formula  symmetry  method  result
Sr2Pd3CuGa4  P-4m2  r2SCAN  elastic stiffness constant C$_{11}$ 121 GPa; elastic stiffness constant C$_{12}$ 50.5 GPa; elastic stiffness constant C$_{13}$ 76.2 GPa; elastic stiffness constant C$_{33}$ 102 GPa; elastic stiffness constant C$_{44}$ 24.4 GPa; elastic stiffness constant C$_{66}$ 10.7 GPa
ScCoIn  Pnma  r2SCAN  elastic stiffness constant C$_{11}$ 147 GPa; elastic stiffness constant C$_{12}$ 69.0 GPa; elastic stiffness constant C$_{13}$ 40.5 GPa; elastic stiffness constant C$_{22}$ 107 GPa; elastic stiffness constant C$_{23}$ 78.3 GPa; elastic stiffness constant C$_{33}$ 170 GPa
C$_{13}$H$_5$F$_5$O$_2$  P2$_1$  r2SCAN+rVV10  elastic stiffness constant C$_{46}$ -0.3 GPa
K2Li2PaSe4  C2/m  r2SCAN+rVV10  elastic stiffness constant C$_{11}$ 68.6 GPa; elastic stiffness constant C$_{12}$ 14.3 GPa; elastic stiffness constant C$_{13}$ 17.5 GPa; elastic stiffness constant C$_{22}$ 73.4 GPa; elastic stiffness constant C$_{23}$ 17.4 GPa; elastic stiffness constant C$_{33}$ 52.1 GPa
CaTiS$_3$  P1  r2SCAN  elastic stiffness constant C$_{45}$ 1.2 GPa; elastic stiffness constant C$_{46}$ -1.2 GPa; elastic stiffness constant C$_{56}$ -3.8 GPa
hannayite ((NH$_4$)$_2$Mg$_3$(HPO$_4$)$_4$·8H$_2$O)  -  r2SCAN+rVV10  elastic stiffness constant C$_{45}$ -2.6 GPa; elastic stiffness constant C$_{46}$ -1.7 GPa; elastic stiffness constant C$_{56}$ 1.6 GPa
MnV4O12  C2  r2SCAN+U  elastic stiffness constant C$_{11}$ 113 GPa; elastic stiffness constant C$_{12}$ 47.4 GPa; elastic stiffness constant C$_{13}$ 34.2 GPa; elastic stiffness constant C$_{22}$ 68.0 GPa; elastic stiffness constant C$_{23}$ 35.3 GPa; elastic stiffness constant C$_{33}$ 107 GPa
C$_9$H$_{13}$NO$_6$S  P2$_1$  r2SCAN+rVV10  elastic stiffness constant C$_{11}$ 23.9 GPa; elastic stiffness constant C$_{12}$ 20.9 GPa; elastic stiffness constant C$_{13}$ 11.5 GPa; elastic stiffness constant C$_{22}$ 28.2 GPa; elastic stiffness constant C$_{23}$ 13.4 GPa; elastic stiffness constant C$_{33}$ 63.8 GPa
K2ZnP4O12  Cc  r2SCAN  elastic stiffness constant C$_{44}$ 25.0 GPa; elastic stiffness constant C$_{55}$ 26.6 GPa; elastic stiffness constant C$_{66}$ 22.3 GPa; elastic stiffness constant C$_{15}$ -3.9 GPa; elastic stiffness constant C$_{25}$ 7.4 GPa; elastic stiffness constant C$_{35}$ -4.9 GPa
Ru$_3$Rh$_5$  Pmm2  r2SCAN  elastic stiffness constant C$_{11}$ 518 GPa; elastic stiffness constant C$_{12}$ 188 GPa; elastic stiffness constant C$_{13}$ 186 GPa; elastic stiffness constant C$_{22}$ 573 GPa; elastic stiffness constant C$_{23}$ 188 GPa; elastic stiffness constant C$_{33}$ 504 GPa
Bi3IrS6  P21/m  r2SCAN+rVV10  elastic stiffness constant C$_{44}$ 28.8 GPa; elastic stiffness constant C$_{55}$ 6.4 GPa; elastic stiffness constant C$_{66}$ 11.2 GPa; elastic stiffness constant C$_{15}$ -0.4 GPa; elastic stiffness constant C$_{25}$ -0.8 GPa; elastic stiffness constant C$_{35}$ -3.1 GPa
Ti$_5$Co$_4$Rh  P4/mmm  r2SCAN  elastic stiffness constant C$_{11}$ 273 GPa; elastic stiffness constant C$_{12}$ 110 GPa; elastic stiffness constant C$_{13}$ 116 GPa; elastic stiffness constant C$_{33}$ 286 GPa; elastic stiffness constant C$_{44}$ 85.3 GPa; elastic stiffness constant C$_{66}$ 86.3 GPa